Simulation summary

When the neutral point defect O_i in LiVO2 in I4_1/amd, no. 141 (32-atom cell, from the pure elements) is calculated with DFT (PBEsol) (remark: doubtful: two programs disagree under PBEsol), the defect formation energy is 1.87 eV.
When La2RhGe2 in C2/m is calculated with DFT (r2SCAN), the resistivity–mean free path product along the worst axis is 45.8 ×10⁻¹⁶ Ω m².
We ran DFT (PBEsol) on MgCu2SnTe4 in I-42m, no. 121 and found that its min. optical phonon freq. at Γ (imag. as negative) is 42.70 1/cm.
We ran DFT (r2SCAN) on SrCaSn6 in P-6m2 and found that its L* value is 88, its CIELAB a* (+ red, − green) is 1, its b* (CIELAB color) is 4 and its C* (CIELAB color) is 4.
We ran DFT (r2SCAN) on CaWN3 in C2/m, no. 12 and found that its elastic constant C44 is 55.1 GPa, its elastic constant C55 is 51.0 GPa, its elastic constant C66 is 24.0 GPa, its elastic constant C15 is 6.1 GPa, its elastic constant C25 is -2.6 GPa and its elastic constant C35 is 12.6 GPa.
When La6MgAg5 in Immm, no. 71 is calculated with DFT (r2SCAN), the L* value is 78, the CIELAB a* (+ red, − green) is -7, the b* (CIELAB color) is 6 and the C* (CIELAB color) is 9.
When TaSb3S8 in R-3m, no. 166 (at 300 K) is calculated with r2SCAN+rVV10 (remark: metallic, and in good metals electrons carry most of the heat; the lattice part leaves out scattering by electrons, so may be too high), the lattice thermal conductivity along the a axis is 4.8 W/(m K), the lattice contribution to the b-axis thermal conductivity is 4.8 W/(m K) and the c-axis lattice thermal conductivity is 1.0 W/(m K).
We ran DFT (r2SCAN) on Y4Pt3Cu in Pm, no. 6 and found that its mean atoms-in-molecules (AIM) basin volume for Y is 15.8 Å^3, its mean atoms-in-molecules (AIM) basin volume for Pt is 30.1 Å^3 and its mean atoms-in-molecules (AIM) basin volume for Cu is 22.6 Å^3.
When KLiMg11O10F4 in P-3m1 is calculated with DFT (r2SCAN), the volume is 10.4 Å³/atom.
We ran DFT (r2SCAN) on MgHg2ZnTe4 in P-4m2, no. 115 (+1% uniaxial strain along [001]) and found that its electron effective mass is 0.07 m_e.
We ran DFT (PBEsol) on LiLaAg2 in R-3m, no. 166 and found that its elastic modulus C13 is 41.10 GPa, its elastic modulus C33 is 82.14 GPa, its elastic modulus C44 is 22.06 GPa, its VRH Poisson's ratio is 0.327, its longitudinal wave velocity of the polycrystalline aggregate is 3.495 km s⁻¹ and its isotropic aggregate V_S is 1.771 km s⁻¹.
When K2NiF6 in Fm-3m, no. 225 is calculated with r2SCAN+U, the calculated energy band gap is 2.93 eV.
When RhPSe in P2_13, no. 198 is calculated with DFT (PBEsol), the min. optical phonon freq. at Γ (imag. as negative) is 141.1 1/cm.
We ran DFT (r2SCAN) on yavapaiite-type BaGe(PO4)2 (at 600 K) and found that its median mean free path Λ of thermal energy carriers is 2.3 nm, its median v_g (heat carriers) is 2.8 km s⁻¹ and its τ_median of heat-conducting phonons is 0.88 ps.
When Sr2Au5Sn2 in C2/m, no. 12 is calculated with DFT (r2SCAN), the DOS at the Fermi level is 0.39 per eV per atom.
When Fm-3m TiN(100) on P-31m CdAs2O6(10-10) is calculated with r2SCAN+rVV10, the shortest interatomic distance across the interface is 1.72 Å and the interface dipole potential is -3.98 eV.